According to r²SCAN, HfZrBiAs in #164 has a reflectivity (450 nm) of 49 %, a reflectivity (550 nm) of 45 %, a reflectivity (633 nm) of 45 % and a reflectivity (650 nm) of 45 %. At the HSE level, C8H15F6N2P in P21/m shows a theoretical bandgap of 6.40 eV. According to r²SCAN, Sc2HfB6 in #191 has a G of 224 GPa, an E of 499 GPa, a transverse contraction ratio of 0.12, a mass per unit volume of 6.17 g/cm3, a hydrostatic bulk modulus of 215 GPa and a universal anisotropy of 0.08. According to PET-OMat-S (machine-learned potential), substitutional Na on the Ca site in CaFePN in #129 (1 in 8) has a ΔE_sub of 2.20 eV. At the r2SCAN+rVV10 with HSE06 band edges level, a Cd-on-Se antisite defect in cadmoselite (cadmium(II) selenide) (in the growth that favours it most) shows a ΔE_f(q = +2) with the Fermi energy at the VBM of -0.21 eV. At the r2SCAN + SOC level, electrons as charge carriers in In3GeO6 in #36 (remark: The undoped crystal's own electrons and holes change the coefficient by 10 μV/K or more up to 10²¹ per cm³ at 300 K, up to 10²¹ at 600 K and up to 10²¹ at 900 K, and the second set's often at heavier doping and lower temperature too. Those values, of which some even have their sign reversed, hang on the overlap, and on giving electrons and holes the same relaxation time. r2SCAN can close a real gap. HSE06 gives these bands no gap) shows a thermoelectric power (TEP) at 600 K with doping of 1e+18 per cubic centimetre of -1 uV/K, a thermoelectric power (TEP) at 600 K with doping of 1e+19 per cubic centimetre of -1 uV/K, a thermoelectric power (TEP) at 600 K with doping of 1e+20 per cubic centimetre of -1 uV/K and a thermoelectric power (TEP) at 600 K with doping of 1e+21 per cubic centimetre of 1 uV/K. According to r²SCAN, Y2PtSn in P21/m has a shortest Pt–Sn bond length of 2.91 Å and a shortest Y–Pt bond length of 2.92 Å. At the r²SCAN level, Ca2Ir3As4 in #99 shows a formation energy from the elements of -0.71 eV/atom. At the r2SCAN + SOC level, electrons in Cr2ZrO8 in P-3m1 shows a thermoelectric power (TEP) at 600 K with doping of 1e+18 per cubic centimetre of -714 uV/K, a thermoelectric power (TEP) at 600 K with doping of 1e+19 per cubic centimetre of -516 uV/K, a thermoelectric power (TEP) at 600 K with doping of 1e+20 per cubic centimetre of -321 uV/K and a thermoelectric power (TEP) at 600 K with doping of 1e+21 per cubic centimetre of -142 uV/K. According to r²SCAN, Mg2RhIrO6 in #146 has a formation energy from the elements of -1.69 eV/atom. At the r²SCAN level, CaCe2RhPt2Pb3 in Amm2 shows a DOS at E_F with SOC of 0.95 per eV per atom. At the PET-OMat-S+D3(BJ) (machine-learned potential) level, the neutral Nb self-interstitial in AsNbO4 in #2 (36-atom cell, from the pure elements) shows a defect formation energy of -0.06 eV.